DFT results

| Compound | Space group | Case | Theory | Shortest Pt–Pt distance [angstrom] |
|---|---|---|---|---|
| Cr₂PtRh₅ | P4/mmm | well-separated dopants | DFT-r2SCAN | 3.801 |